compound, space group, functional, volume of the conventional unit cell (Z = 2) [Å³]
Ni2WSe4, I-42m, r²SCAN+rVV10, 316.1